When BCdCuS$_3$ (C2) is calculated with HSEsol, the unit cell volume is 409.7 Å³ and the number of atoms in the cell is 24.
When CaCo$_2$O$_4$ (I-4) is calculated with PBE, the unit cell volume is 181.0 Å³ and the number of atoms in the cell is 14.
When NbON (I41md) is calculated with r2SCAN+rVV10, the unit cell volume is 156.8 Å³ and the number of atoms in the cell is 12.
We ran r2SCAN on Ti10V2Mo4N15 (I4/mmm) and found that its unit cell volume is 602.6 Å³, its number of formula units Z is 2 and its volume per atom is 9.720 Å³.
We ran vdW-DF on F$_2$H$_4$O$_2$Zn (C2/m) and found that its volume of the unit cell (18 atoms) is 161.9 Å³.
We ran PET-OMat-S (machine-learned potential) on CoO$_6$PtSr$_3$ (R-3c) and found that its unit-cell volume (hexagonal axes) is 920.9 Å³, its number of formula units Z is 6 and its volume per atom is 13.95 Å³.
When Co$_6$Fe$_4$Pd$_5$Pt (P-1) is calculated with SevenNet-l3i5 (machine-learned potential), the volume of the unit cell (Z = 1) is 210.2 Å³.
We ran PET-OMat-S (machine-learned potential) on Pb10S8TeSe (P-1) and found that its unit cell volume is 562.9 Å³, its number of formula units Z is 1 and its volume per atom is 28.15 Å³.
We ran r2SCAN+D4 on Cd2(OH)3F (Imm2) and found that its cell volume V (18 atoms) is 192.1 Å³.
When Hf$_2$LaNbO$_8$ (I-4) is calculated with HSE06, the volume of the unit cell is 296.2 Å³ and the number of formula units Z is 2.
When B$_2$C$_2$Sr (I4/mcm) is calculated with PBEsol+D3(BJ), the unit cell volume is 227.4 Å³ and the number of formula units Z is 4.
When β-NiZn (Pm-3m) is calculated with LAK, the conventional cell volume is 24.55 Å³ and the number of formula units Z is 1.
We ran r2SCAN on AsCsNa$_2$ (R3m) and found that its volume of the unit cell (hexagonal axes) is 445.2 Å³ and its number of formula units Z is 3.
We ran PBEsol on Al$_3$Ga (Pm-3m) and found that its cell volume is 65.44 Å³, its number of formula units Z is 1 and its volume per atom is 16.36 Å³.
When Mn$_2$O$_7$PV (Cm) is calculated with r2SCAN+U, the cell volume V is 265.1 Å³ and the number of formula units Z is 2.
When BaCa$_2$SrTe$_4$ (P6$_3$/mmc) is calculated with r2SCAN+rVV10, the unit cell volume is 572.0 Å³, the number of atoms in the cell is 16 and the volume per atom is 35.75 Å³.
We ran LDA on cesium tetrafluoroaurate (CsAuF$_4$) (P4/mmm) and found that its volume of the conventional unit cell (6 atoms) is 110.2 Å³.
When SSn$_2$Te (R-3m) is calculated with SCAN, the unit-cell volume (hexagonal axes) is 335.1 Å³ and the number of formula units Z is 3.
We ran PBEsol on Co$_3$GeSi$_2$ (Cmmm) and found that its cell volume is 132.5 Å³, its number of formula units Z is 2 and its volume per atom is 11.04 Å³.
We ran r2SCAN+U on FeO$_9$V$_3$ (P6/mcc) and found that its volume of the unit cell (52 atoms) is 882.4 Å³.
When Cu$_4$RhTi (F-43m) is calculated with HISS, the cell volume is 302.2 Å³, the number of formula units Z is 4 and the volume per atom is 12.59 Å³.
We ran PBE on spinel cobalt rhodite and found that its cell volume V (56 atoms) is 626.6 Å³.
We ran PBE on HoI$_5$Pb$_2$S (P-3m1) and found that its conventional cell volume (Z = 2) is 790.6 Å³.
When Bi$_2$GeO$_5$ (Cmc2$_1$) is calculated with r2SCAN+rVV10, the unit cell volume is 458.9 Å³, the number of atoms in the cell is 32 and the volume per atom is 14.34 Å³.